Computed values

According to r2SCAN+rVV10, Ba3SiN3 [Cmce] has an average Bader volume per Ba atom of 39.1 Å3, an average Bader volume per Si atom of 3.4 Å3 and an average Bader volume per N atom of 19.4 Å3.
According to r2SCAN meta-GGA, Au3SnP7 [P21/m] has an average Bader volume per Au atom of 22.8 Å3, an average Bader volume per Sn atom of 18.8 Å3 and an average Bader volume per P atom of 18.1 Å3.
At the r2SCAN+rVV10 level, Hg2CdBr6 (mercury cadmium bromide) [C2/m] shows an average Bader volume per Hg atom of 22.3 Å3, an average Bader volume per Cd atom of 17.3 Å3 and an average Bader volume per Br atom of 35.8 Å3.
According to r2SCAN meta-GGA, SbP4O12 [P-1] has an average Bader volume per Sb atom of 12.3 Å3, an average Bader volume per P atom of 3.0 Å3 and an average Bader volume per O atom of 16.7 Å3.